DFT results

We ran r²SCAN+rVV10 on triclinic CsSb(SO4)2 (P1) and found that its volume of the conventional unit cell is 198.8 Å³ and its number of atoms in the cell is 12.
When trigonal Pb3Hg5S8 (P3m1) is calculated with PBEsol, the volume of the conventional unit cell is 455.5 Å³ and the number of atoms in the cell is 16.
We ran r2SCAN on orthorhombic Mo2VN3 (Cmc21) and found that its volume of the conventional unit cell is 228.9 Å³ and its number of formula units Z is 4.
When trigonal BaTiRuO6 (P-31c) is calculated with SevenNet-0 (machine-learned potential), the volume of the conventional unit cell is 273.3 Å³ and the number of atoms in the cell is 18.